Calculated properties

According to r2SCAN+rVV10, Hg1 I1 In1 S1 (P3m1) has an electron effective mass of 0.17 m_e. According to GLLB-SC, dinitrogen monoxide (N2O) (Pnma) (remark: doubtful: the result may have an error that comes from the set-up or the analysis) has an electron effective mass of 4.65 m_e. At the r2SCAN meta-GGA level, N1 Nb2 O5 Y1 (P1) shows an electron effective mass of 11.00 m_e. According to r2SCAN+rVV10, C8H6AgN3O2 (P2_1/c) has an electron effective mass of 4.10 m_e. According to DFT (PBEsol), Ba1 I6 Sr1 Tl2 (R3) (remark: doubtful) has an electron effective mass of 0.92 m_e. According to r2SCAN+U, Ba1 Mn2 O4 (P2_1/m) has an electron effective mass of 2.40 m_e. According to r2SCAN meta-GGA, Br2 Cl4 Rb2 Te1 (I4/mmm) (-0.8% uniaxial deformation along [110]) has an electron effective mass of 0.53 m_e. According to r2SCAN+rVV10, Al2 Cl8 Pb1 (C2/c) has an electron effective mass of 2.70 m_e. At the r2SCAN meta-GGA level, chalcopyrite copper gallium ditelluride (I-42d) (+1% uniaxial deformation along [110], cell otherwise fixed) shows an electron effective mass of 0.07 m_e. At the r2SCAN meta-GGA level, BeZnHgTe3 (Cc) shows an electron effective mass of 0.12 m_e. According to r2SCAN meta-GGA, Bi2 Mg1 Ni2 Zr1 (I-42d) has an electron effective mass of 0.77 m_e. According to SCAN, beta-beryllium monoxide has an electron effective mass of 0.58 m_e. According to r2SCAN meta-GGA, La5 O12 Rh2 (C2/m) has an electron effective mass of 34.00 m_e. At the r2SCAN+rVV10 level, Ag3 F1 I2 (Cmcm) shows an electron effective mass of 0.33 m_e. According to r2SCAN+rVV10, Cl6 Np1 Sc1 (C2/m) has an electron effective mass of 1.90 m_e. According to N12, C2H8BrN (C2/m) has an electron effective mass of 0.91 m_e. At the DFT (PBEsol) level, cadmium carbodiimide (CdCN2) (R-3m) (biaxially strained by -0.8% in the (0001) plane) shows an electron effective mass of 0.70 m_e. At the r2SCAN meta-GGA level, In2CS (I-42d) shows an electron effective mass of 0.09 m_e. At the r2SCAN meta-GGA level, ScPO4 (Cmcm) shows an electron effective mass of 1.50 m_e. At the r2SCAN meta-GGA level, O6 Pa1 Sm1 Sr2 (P2_1/c) shows an electron effective mass of 28.00 m_e. According to BEEF-vdW, La2Al2Se3S (Cm) has an electron effective mass of 0.54 m_e. According to GLLB-SC, Cd1 S1 Se1 Te1 Zn2 (C2) has an electron effective mass of 0.12 m_e. According to HSE06 hybrid DFT, Al2 Mg1 Se4 (P-42m) has an electron effective mass of 0.22 m_e. According to r2SCAN+rVV10, Li1 P1 Pb1 (R-3m) has an electron effective mass of 0.41 m_e.